Computed values

Within r2SCAN, MgLa2Zn3 in P4/mmm is found to have a conventional cell volume of 139.3 Å³ and a number of formula units Z of 1. Within PET-OMAD-S (machine-learned potential), SnYSi in Fdd2 is found to have a conventional cell volume (24 atoms) of 561.8 Å³. Within r2SCAN, LuRbF4 in P21/m is found to have a conventional cell volume of 200.8 Å³, a number of atoms in the cell of 12 and a volume per atom of 16.73 Å³. SnPtSe4 in P-3m1 was studied in PBE+D3(BJ), where its conventional cell volume equals 135.2 Å³ and its number of formula units Z equals 1. USeS in P-62m was studied in r2SCAN, where its conventional cell volume (Z = 3) equals 199.2 Å³ and its volume per atom equals 22.13 Å³. Within r²SCAN+D3(BJ), SnSrO2 in Pmmn is found to have a conventional cell volume (Z = 2) of 164.8 Å³. Within r²SCAN+D4, Li2H4SeO6 in C2/m is found to have a conventional cell volume (26 atoms) of 198.9 Å³. Sn5P12S5 in P21 was studied in r²SCAN+rVV10, where its conventional cell volume equals 990.9 Å³ and its number of formula units Z equals 2.